{"formula": "trigonal intermetallic CoAu2CuIn2", "sg": "P3m1", "xc": "PBEsol", "remark": "another spin order may be lower", "total spin moment [μB per formula unit]": 0.71}
{"formula": "monoclinic CuMoO4 (copper molybdenum oxide)", "sg": "C2/c", "xc": "r2SCAN+U", "remark": "the magnetic order is undecided", "total spin moment [μB per formula unit]": 1.00}
{"formula": "MnNi6Zn3", "sg": "P21/m", "xc": "r²SCAN", "total spin moment [μB per formula unit]": 5.71}
{"formula": "YCrO4", "sg": "I41/amd", "xc": "revPBE+D3", "remark": "D3 may have made this false", "total spin moment [μB per formula unit]": 1.00}
{"formula": "rhombohedral intermetallic CaMg2Ni9", "sg": "R-3m", "xc": "r²SCAN", "total spin moment [μB per formula unit]": 3.86}
{"formula": "trigonal EuCd2Sb2 (europium cadmium antimonide)", "sg": "P-3m1", "xc": "r2SCAN+rVV10", "total spin moment [μB per formula unit]": 6.98}
{"formula": "Mn3Cl8", "sg": "R-3m", "xc": "r2SCAN+rVV10", "total spin moment [μB per formula unit]": 13.00}
{"formula": "rhombohedral InGe6Se8", "sg": "R-3", "xc": "r2SCAN+rVV10", "total spin moment [μB per formula unit]": 0.00}